DFT results

hybrid DFT (HSE06) predicts that ordered Mg0.5Hg0.5Se in Cm, no. 8 has a calculated E_gap of 1.54 eV.
DD-r2SCANH with spin-orbit coupling gives Cu2GaGePS3 in Cm, no. 8 a smallest vertical gap relative to the band gap E_g, both from DD-r2SCANH of 0.12 eV.
r2SCAN+rVV10 shifted to the HSE06 gap gives K3TmBi2S6 in C2/m, no. 12 an index of refraction at 589 nm for light polarized perpendicular to the ab-plane of 2.53, a refractive index along the a axis at 589 nm of 2.84 and a n (E ∥ b, λ = 589 nm) of 2.84.
DFT (r2SCAN) gives La3Ru2Al3 in C2/m, no. 12 a mean imaginary dielectric constant ε₂ due to interband transitions at wavelengths of 800 to 2500 nm of 38.